Calculated properties

We ran DD-RSH-CAM on As$_\text{In}$ in Al$_{3}$InAs$_{4}$ [P-43m] and found that its zero phonon line (hole capture at charge 0) is 1.23 eV, its relaxation energy (hole capture at charge 0) is 0.15 eV, its mean phonon energy (hole capture at charge 0) is 35 meV, its lower bound on the Huang Rhys factor (hole capture at charge 0) is 4.3, its classical barrier to nonradiative capture (hole capture at charge 0) is 1.92 eV and its emission peak if radiative (hole capture at charge 0) is 1.08 eV.